Calculated properties

BaAu<sub>6</sub>O<sub>4</sub> [Fm-3m, #225] by r2SCAN, with a core hole → mean O 1s core-level binding energy from core-hole calculations 530.32 eV, site-to-site spread in O 1s binding energy (max − min) 0.00 eV